Simulation summary

Crystal  Space group  Theory  Vibrational entropy (50 K) [J/(mol K)]  Vibrational entropy (100 K) [J/(mol K)]  Vibrational entropy (200 K) [J/(mol K)]  Vibrational entropy (298 K) [J/(mol K)]  Vibrational entropy (600 K) [J/(mol K)]  Vibrational entropy (1000 K) [J/(mol K)]  expt.
AgScZrS4  Imma  r2SCAN  23.8  70.0  153.3  214.2  330.4  417.9  -
CuVO3F  P-1  r2SCAN  6.0  25.8  72.6  113.4  202.2  274.8  -
Gd2Ti4O11  C2/c  r2SCAN  19  73  201  314  566  772  -
CaInBr3  Cmcm  r²SCAN+rVV10  59.0  121.0  199.0  247.0  333.0  396.5  -
face-centered cubic cobalt (Co)  -  r2SCAN  1.0  6.1  17.9  26.6  43.2  55.8  standard entropy = 7.34 cal/(mol K) (β, fcc, 298 K)
La3TaO7  P-1  r2SCAN  21  72  175  258  430  565  -
ZrTa(PO4)3  R3c  r2SCAN  24  78  190  287  512  707  -
Ga4CO4  Cmc21  r2SCAN  9.9  40.5  108.0  166.5  297.0  405.0  -
Ba2Ni7F18  P-1  r²SCAN+U  43  165  429  643  1075  1409  -
Mg2MnO4  P4122  r²SCAN+U  2.1  12.6  51.8  94.5  194.6  278.6  -
FeVO4  Cmcm  r²SCAN+U  4.2  21.0  65.4  104.4  191.4  263.4  -
InGaWO6  P-31c  r2SCAN  11.7  42.3  109.8  169.2  302.4  411.3  -
PbB4O7 (lead tetraborate)  Pmn21  r2SCAN  12  34  83  134  275  408  standard entropy = 167 J/(mol K) (298 K)
SrRh2Ge2  I4/mmm  r2SCAN  15.5  55.0  122.0  167.5  252.0  315.0  -
W2O3(PO4)2  Pnma  r2SCAN  20  66  165  252  452  626  -
Cd2OSe  I-42d  r2SCAN  25.6  59.6  110.0  144.8  211.2  261.2  -
LaZn2PN4  I-42m  r2SCAN  9.6  38.4  99.2  150.4  265.6  360.8  -
ScMnGe  P-62m  r2SCAN  5.7  25.8  64.2  91.2  141.6  179.4  -
K5Pr4Si4O16F  I-4  r2SCAN  39  168  426  630  1071  1431  -
Zn2CrV3O8  R-3  r²SCAN+U  8  42  137  228  435  605  -
BaSi7P10  P1  r2SCAN  31  106  266  401  682  905  -
YGaIrO6  P-31c  r2SCAN  10.8  41.4  109.8  170.1  304.2  413.1  -
SrGa2P2  P63/mmc  r2SCAN  13.5  47.5  108.5  152.0  235.0  298.0  -
NdTa7O19 (neodymium heptatantalate)  P-6c2  r2SCAN  43  140  351  529  926  1253  -